Calculations on holes in MgCd2O3 (Cmc21) with HSE06+SOC yield a maximum power factor per unit relaxation time (PF/τ) at room temperature of 14 ×10¹⁰ W/(m K² s), a maximum power factor per unit relaxation time (PF/τ) at 600 K of 32 ×10¹⁰ W/(m K² s) and a maximum power factor per unit relaxation time (PF/τ) at 900 K of 38 ×10¹⁰ W/(m K² s).
With HSE06+SOC, we obtain for mobile electrons in CdBeGe$_2$P$_4$ (I$\bar{4}$) a maximum power factor divided by relaxation time at room temperature with a Seebeck coefficient magnitude of at least 100 μV/K of 8.3 ×10¹⁰ W/(m K² s).
With HSE06+SOC, we obtain for mobile electrons in Sr$_2$BaO$_3$ (Immm) a maximum power factor per unit relaxation time (PF/τ) at room temperature of 10 ×10¹⁰ W/(m K² s), a maximum power factor per unit relaxation time (PF/τ) at 600 K of 29 ×10¹⁰ W/(m K² s) and a maximum power factor per unit relaxation time (PF/τ) at 900 K of 50 ×10¹⁰ W/(m K² s).
With HSE06+SOC, we obtain for mobile electrons in GaCd$_2$AgS$_4$ (Pmn2$_1$) a maximum power factor per unit relaxation time (PF/τ) at room temperature of 1.7 ×10¹⁰ W/(m K² s), a maximum power factor per unit relaxation time (PF/τ) at 600 K of 4.8 ×10¹⁰ W/(m K² s) and a maximum power factor per unit relaxation time (PF/τ) at 900 K of 8.5 ×10¹⁰ W/(m K² s).
Calculations on mobile electrons in CsAs$_3$O$_8$ (C2/c) with HSE06+SOC yield a maximum power factor per unit relaxation time (PF/τ) at room temperature of 2.9 ×10¹⁰ W/(m K² s), a maximum power factor per unit relaxation time (PF/τ) at 600 K of 7.8 ×10¹⁰ W/(m K² s) and a maximum power factor per unit relaxation time (PF/τ) at 900 K of 14 ×10¹⁰ W/(m K² s).
With HSE06+SOC, we obtain for p-type transport in Th3P4-type Th$_3$Sb$_4$ a maximum power factor per unit relaxation time (PF/τ) at room temperature of 13 ×10¹⁰ W/(m K² s), a maximum power factor per unit relaxation time (PF/τ) at 600 K of 32 ×10¹⁰ W/(m K² s) and a maximum power factor per unit relaxation time (PF/τ) at 900 K of 43 ×10¹⁰ W/(m K² s).
Calculations on electrons in NdZnSbO (P4/nmm) with HSE yield a maximum power factor divided by relaxation time at room temperature with a Seebeck coefficient magnitude of at least 100 μV/K of 3.6 ×10¹⁰ W/(m K² s) and a maximum power factor divided by relaxation time at 600 K with a Seebeck coefficient magnitude of at least 100 μV/K of 12 ×10¹⁰ W/(m K² s).
Calculations on electrons in La3YSc4O12 (Pm) with r²SCAN+SOC yield a maximum power factor per unit relaxation time (PF/τ) at room temperature of 6.3 ×10¹⁰ W/(m K² s), a maximum power factor per unit relaxation time (PF/τ) at 600 K of 16 ×10¹⁰ W/(m K² s) and a maximum power factor per unit relaxation time (PF/τ) at 900 K of 22 ×10¹⁰ W/(m K² s).
Calculations on electrons in BaZnP2O7 (P-1) with r²SCAN+SOC yield a maximum power factor per unit relaxation time (PF/τ) at room temperature of 3.1 ×10¹⁰ W/(m K² s), a maximum power factor per unit relaxation time (PF/τ) at 600 K of 8.5 ×10¹⁰ W/(m K² s) and a maximum power factor per unit relaxation time (PF/τ) at 900 K of 15 ×10¹⁰ W/(m K² s).
Calculations on mobile electrons in barium orthovanadate (R$\bar{3}$m) with r²SCAN+SOC yield a maximum power factor per unit relaxation time (PF/τ) at room temperature of 15 ×10¹⁰ W/(m K² s), a maximum power factor per unit relaxation time (PF/τ) at 600 K of 19 ×10¹⁰ W/(m K² s) and a maximum power factor per unit relaxation time (PF/τ) at 900 K of 18 ×10¹⁰ W/(m K² s).
With HSE06+SOC, we obtain for p-type transport in IrSnS (P2$_1$/c) a maximum power factor per unit relaxation time (PF/τ) at room temperature of 3.9 ×10¹⁰ W/(m K² s), a maximum power factor per unit relaxation time (PF/τ) at 600 K of 13 ×10¹⁰ W/(m K² s) and a maximum power factor per unit relaxation time (PF/τ) at 900 K of 25 ×10¹⁰ W/(m K² s).
Calculations on p-type transport in Ba$_3$Si$_6$O$_9$N$_4$ (P3) with HSE06+SOC (remark: The holes are so heavy that they may hop rather than move in bands, which the calculation assumes) yield a maximum power factor per unit relaxation time (PF/τ) at room temperature of 10 ×10¹⁰ W/(m K² s), a maximum power factor per unit relaxation time (PF/τ) at 600 K of 11 ×10¹⁰ W/(m K² s) and a maximum power factor per unit relaxation time (PF/τ) at 900 K of 10 ×10¹⁰ W/(m K² s).
With r²SCAN+SOC, we obtain for p-type transport in MgCu$_2$GeSe$_4$ (I$\bar{4}$2m) (remark: The undoped crystal's own electrons and holes change the coefficient by 10 μV/K or more up to 10¹⁸ per cm³ at 600 K and up to 10¹⁹ at 900 K, and the second set's often at heavier doping and lower temperature too. Those values, of which some even have their sign reversed, hang on the gap, and on giving electrons and holes the same relaxation time. r2SCAN usually makes a gap too narrow. HSE06 gives these bands a gap of 1.15 eV) a maximum power factor divided by relaxation time at room temperature with a Seebeck coefficient magnitude of at least 100 μV/K of 13 ×10¹⁰ W/(m K² s).
With r²SCAN+SOC, we obtain for holes in PbAl2S4 (Cccm) a maximum power factor per unit relaxation time (PF/τ) at room temperature of 18 ×10¹⁰ W/(m K² s), a maximum power factor per unit relaxation time (PF/τ) at 600 K of 37 ×10¹⁰ W/(m K² s) and a maximum power factor per unit relaxation time (PF/τ) at 900 K of 47 ×10¹⁰ W/(m K² s).
With HSE06+SOC, we obtain for electrons in Mg3ZnO4 (Pmmm) a maximum power factor per unit relaxation time (PF/τ) at room temperature of 2.4 ×10¹⁰ W/(m K² s), a maximum power factor per unit relaxation time (PF/τ) at 600 K of 6.6 ×10¹⁰ W/(m K² s) and a maximum power factor per unit relaxation time (PF/τ) at 900 K of 12 ×10¹⁰ W/(m K² s).
Calculations on holes in K2Na4Be2O5 (P42/mnm) with HSE06+SOC (remark: The holes are so heavy that they may hop rather than move in bands, which the calculation assumes) yield a maximum power factor per unit relaxation time (PF/τ) at room temperature of 14 ×10¹⁰ W/(m K² s), a maximum power factor per unit relaxation time (PF/τ) at 600 K of 13 ×10¹⁰ W/(m K² s) and a maximum power factor per unit relaxation time (PF/τ) at 900 K of 11 ×10¹⁰ W/(m K² s).
With HSE06+SOC, we obtain for mobile electrons in 1:2 ordered perovskite barium magnesium niobium oxide a maximum power factor per unit relaxation time (PF/τ) at room temperature of 22 ×10¹⁰ W/(m K² s), a maximum power factor per unit relaxation time (PF/τ) at 600 K of 53 ×10¹⁰ W/(m K² s) and a maximum power factor per unit relaxation time (PF/τ) at 900 K of 75 ×10¹⁰ W/(m K² s).
Calculations on mobile electrons in Rb$_2$SeCl$_6$ (Fm$\bar{3}$m) with HSE06+SOC yield a maximum power factor per unit relaxation time (PF/τ) at room temperature of 12 ×10¹⁰ W/(m K² s), a maximum power factor per unit relaxation time (PF/τ) at 600 K of 29 ×10¹⁰ W/(m K² s) and a maximum power factor per unit relaxation time (PF/τ) at 900 K of 42 ×10¹⁰ W/(m K² s).
With HSE06+SOC, we obtain for electrons in LiLa4AuO8 (Cmmm) a maximum power factor per unit relaxation time (PF/τ) at room temperature of 9.4 ×10¹⁰ W/(m K² s), a maximum power factor per unit relaxation time (PF/τ) at 600 K of 18 ×10¹⁰ W/(m K² s) and a maximum power factor per unit relaxation time (PF/τ) at 900 K of 25 ×10¹⁰ W/(m K² s).
Calculations on electrons in Ag2BeGeS4 (I-4) with HSE06+SOC yield a maximum power factor divided by relaxation time at room temperature with a Seebeck coefficient magnitude of at least 100 μV/K of 2.0 ×10¹⁰ W/(m K² s) and a maximum power factor divided by relaxation time at 600 K with a Seebeck coefficient magnitude of at least 100 μV/K of 14 ×10¹⁰ W/(m K² s).
Calculations on holes in Ag2CdSnS4 (Pmn21) with r²SCAN+SOC (remark: The undoped crystal's own electrons and holes change the coefficient by 10 μV/K or more up to 10¹⁹ per cm³ at 900 K, and the second set's often at heavier doping and lower temperature too. Those values hang on the gap, and on giving electrons and holes the same relaxation time. r2SCAN usually makes a gap too narrow. HSE06 gives these bands a gap of 1.41 eV) yield a maximum power factor divided by relaxation time at room temperature with a Seebeck coefficient magnitude of at least 100 μV/K of 5.4 ×10¹⁰ W/(m K² s).
Calculations on mobile electrons in ZrSr$_4$N$_4$ (P$\bar{1}$) with r²SCAN+SOC yield a maximum power factor per unit relaxation time (PF/τ) at room temperature of 2.6 ×10¹⁰ W/(m K² s), a maximum power factor per unit relaxation time (PF/τ) at 600 K of 7.1 ×10¹⁰ W/(m K² s) and a maximum power factor per unit relaxation time (PF/τ) at 900 K of 12 ×10¹⁰ W/(m K² s).
Calculations on mobile electrons in RhKCs$_2$F$_6$ (Fm$\bar{3}$m) with HSE06+SOC yield a maximum power factor per unit relaxation time (PF/τ) at room temperature of 15 ×10¹⁰ W/(m K² s), a maximum power factor per unit relaxation time (PF/τ) at 600 K of 17 ×10¹⁰ W/(m K² s) and a maximum power factor per unit relaxation time (PF/τ) at 900 K of 15 ×10¹⁰ W/(m K² s).
Calculations on mobile electrons in AlLaSrS$_4$ (P2$_1$/m) with HSE06+SOC yield a maximum power factor divided by relaxation time at room temperature with a Seebeck coefficient magnitude of at least 100 μV/K of 3.1 ×10¹⁰ W/(m K² s).